1. OII-HfO₂: HSE06 hybrid DFT energy at which optical absorption first reaches 10 per micrometre 6.614 eV, reflectance at 589 nm 14.38 %, real refractive index (589 nm) 2.222, optical extinction coefficient at a wavelength of 589 nm 0.000, real refractive index (193 nm) 2.855, optical extinction coefficient at a wavelength of 193 nm 0.100 [observed: HfO2 (phase not stated): refractive index 2.08 (at 600 nm, 298 K)]
2. BiFTe (P3m1): r²SCANh energy at which optical absorption first reaches 10 per micrometre 2.600 eV, reflectance at 589 nm 33.34 %, real refractive index (589 nm) 3.727, optical extinction coefficient at a wavelength of 589 nm 0.142, real refractive index (193 nm) 0.735, optical extinction coefficient at a wavelength of 193 nm 2.260
3. Al₃As₃InP (Amm2), [100], [001] shear strain component = +4.5%: revTPSS energy at which optical absorption first reaches 10 per micrometre 2.506 eV, reflectance at 589 nm 33.37 %, real refractive index (589 nm) 3.723, optical extinction coefficient at a wavelength of 589 nm 0.204, real refractive index (193 nm) 1.239, optical extinction coefficient at a wavelength of 193 nm 2.627
4. AgCaSb (Pnma), (001) in-plane biaxial strain of +1.5%, no out-of-plane cell relaxation: r2SCAN meta-GGA energy at which optical absorption first reaches 10 per micrometre 1.570 eV, reflectance at 589 nm 45.19 %, real refractive index (589 nm) 4.569, optical extinction coefficient at a wavelength of 589 nm 1.526, real refractive index (193 nm) 1.322, optical extinction coefficient at a wavelength of 193 nm 1.713
5. CdSe (I-43m): evGW0@r²SCAN energy at which optical absorption first reaches 10 per micrometre 3.080 eV, reflectance at 589 nm 17.70 %, real refractive index (589 nm) 2.453, optical extinction coefficient at a wavelength of 589 nm 0.011, real refractive index (193 nm) 2.037, optical extinction coefficient at a wavelength of 193 nm 1.781 [observed: CdSe (P63mc): refractive index 2.64]
6. calcite-type BGaO₃: MGGAC energy at which optical absorption first reaches 10 per micrometre 7.295 eV, reflectance at 589 nm 7.993 %, real refractive index (589 nm) 1.788, optical extinction coefficient at a wavelength of 589 nm 0.000, real refractive index (193 nm) 2.068, optical extinction coefficient at a wavelength of 193 nm 0.074
7. AgBr₆MnSnTl (R3): DSH energy at which optical absorption first reaches 10 per micrometre 4.654 eV, reflectance at 589 nm 12.52 %, real refractive index (589 nm) 2.095, optical extinction coefficient at a wavelength of 589 nm 0.000, real refractive index (193 nm) 2.272, optical extinction coefficient at a wavelength of 193 nm 1.055
8. CrH₆Na₃ (C2/m), -0.5% (001) biaxial strain: DFT (PBEsol) energy at which optical absorption first reaches 10 per micrometre 3.310 eV, reflectance at 589 nm 12.54 %, real refractive index (589 nm) 2.096, optical extinction coefficient at a wavelength of 589 nm 0.000, real refractive index (193 nm) 1.715, optical extinction coefficient at a wavelength of 193 nm 1.395
9. Pb3SnSeSTe2 (Pm), 2 + 2 superlattice: r2SCAN meta-GGA (remark: doubtful: the cells may differ in a second way, such as a distortion that only some of them made, so their differences needn't come from the stated change) energy at which optical absorption first reaches 10 per micrometre 1.375 eV, reflectance at 589 nm 55.49 %, real refractive index (589 nm) 5.726, optical extinction coefficient at a wavelength of 589 nm 2.494
10. tetragonal AgGaS₂, +1.2% (100) biaxial strain: r2SCAN meta-GGA energy at which optical absorption first reaches 10 per micrometre 2.928 eV, reflectance at 589 nm 22.05 %, real refractive index (589 nm) 2.761, optical extinction coefficient at a wavelength of 589 nm 0.147, real refractive index (193 nm) 2.507, optical extinction coefficient at a wavelength of 193 nm 1.571 [observed: unstrained AgGaS2 (chalcopyrite, I-42d): refractive index 2.4 (mid-infrared)]
11. AgCl₆FrGaK (F-43m), keeping the FrKScAgCl₆ lattice: r2SCAN meta-GGA energy at which optical absorption first reaches 10 per micrometre 3.582 eV, reflectance at 589 nm 10.94 %, real refractive index (589 nm) 1.988, optical extinction coefficient at a wavelength of 589 nm 0.030, real refractive index (193 nm) 2.028, optical extinction coefficient at a wavelength of 193 nm 0.425
12. yavapaiite-type GeO₈P₂Sr (C2/m): r2SCAN meta-GGA energy at which optical absorption first reaches 10 per micrometre 6.408 eV, reflectance at 589 nm 6.604 %, real refractive index (589 nm) 1.692, optical extinction coefficient at a wavelength of 589 nm 0.000, real refractive index (193 nm) 2.023, optical extinction coefficient at a wavelength of 193 nm 0.156